First-principles data

Calculations on Pb2ZrSnO6 (space group Amm2) with r2SCAN yield a unit-cell volume (20 atoms) of 283.0 Å³ and a volume per atom of 14.15 Å³. With PET-OMAD-S (machine-learned potential), we obtain for rock salt ZnO (space group #225) a unit-cell volume of 77.70 Å³, a number of formula units Z of 4 and a volume per atom of 9.713 Å³. With PBE+U, we obtain for F6 Fe1 Li1 Y1 (space group #9) a unit-cell volume of 469.1 Å³ and a number of atoms in the cell of 36. Calculations on In2Ir2O7 (space group Fd-3m) with r2SCAN yield a unit-cell volume of 1002 Å³, a number of atoms in the cell of 88 and a volume per atom of 11.39 Å³. Calculations on B2 ScMg (space group #221) with PBE yield a unit-cell volume (Z = 1) of 46.56 Å³. Calculations on N3 Nb2 Ta1 (space group #189) with PET-OMat-S (machine-learned potential) yield a unit-cell volume (Z = 2) of 130.4 Å³. With r2SCAN, we obtain for Hf3 Pd2 (space group #139) a unit-cell volume (Z = 2) of 189.4 Å³. Calculations on Ag1 F1 Pb1 Te1 (space group #129) with PBEsol yield a unit-cell volume of 174.1 Å³ and a number of formula units Z of 2. With vdW-DF2, we obtain for Cs3RbCa4As2Sb2 (space group I4mm) a unit-cell volume of 1008 Å³ and a number of formula units Z of 2. With LDA, we obtain for B2 C2 Mn1 Ni3 (space group #187) a unit-cell volume (Z = 1) of 62.94 Å³ and a volume per atom of 7.868 Å³. Calculations on F6 Na1 Pb1 Rb2 (space group #87) with r2SCAN yield a unit-cell volume (Z = 2) of 354.2 Å³. With PBE, we obtain for Al1 Ge1 Ta4 (space group #97) a unit-cell volume of 205.2 Å³, a number of atoms in the cell of 12 and a volume per atom of 17.10 Å³. With vdW-DF, we obtain for Ba2 Bi1 La1 O6 (space group #148) a unit-cell volume (hexagonal axes, 30 atoms) of 554.3 Å³. Calculations on Sr4 Zn1 (space group #139) with PET-OMAD-S (machine-learned potential) yield a unit-cell volume of 418.2 Å³ and a number of formula units Z of 2. Calculations on Y2Tl (space group P63/mmc) with r2SCAN yield a unit-cell volume of 170.0 Å³ and a number of formula units Z of 2. Calculations on AgGaS2 (space group P-4m2) with r²SCAN0 yield a unit-cell volume (Z = 1) of 85.21 Å³ and a volume per atom of 21.30 Å³.